DFT results

When the uranium vacancy (V(U)) in PbUO₄ (lead uranate) (Pbcm) (in the growth that favours it most) is calculated with r²SCAN with HSE06 band edges, the formation energy with Fermi level in mid gap is 4.17 eV.
We ran r²SCAN with HSE06 band edges on a tin-on-antimony substitution (Sn(Sb)) in CoSbS₃ (Pnma) (in the growth that favours it most) and found that its formation energy with Fermi level in mid gap is 0.50 eV.
We ran r²SCAN with HSE06 band edges on Cd on Zn's site in CdZn4Se5 (R3m) (site 3a at 0 0 0.4, in the growth that favours it most) and found that its formation energy with Fermi level in mid gap is 0.05 eV.
We ran r²SCAN with HSE06 band edges on an interstitial hydrogen atom (Hᵢ) in ilmenite-type zinc metatitanate (R-3) (in the growth that favours it most) (remark: further charges may be stable) and found that its formation energy with Fermi level in mid gap is 0.44 eV.
When a magnesium-on-lanthanum substitution (Mg(La)) in cubic lanthanum(III) oxide (Ia-3) (site 8a at 0 0 0, in the growth that favours it most) is calculated with r²SCAN with HSE06 band edges, the formation energy with Fermi level in mid gap is 1.72 eV.
We ran r²SCAN+rVV10 with HSE06 band edges on Sn on Bi's site in BaBi2O4 (C2/m) (site 4i at 0.43 0 0.74, in the growth that favours it most) and found that its formation energy with Fermi level in mid gap is 1.47 eV.
We ran r²SCAN with HSE06 band edges on a selenium self-interstitial (Seᵢ) in La₂O₂Se (lanthanum oxyselenide) (P-3m1) (in the growth that favours it most) and found that its formation energy with Fermi level in mid gap is 3.10 eV.
We ran r²SCAN with HSE06 band edges on a lanthanum-on-strontium substitution (La(Sr)) in SnCaSr (Pnma) (in the growth that favours it most) and found that its formation energy with Fermi level in mid gap is 0.00 eV.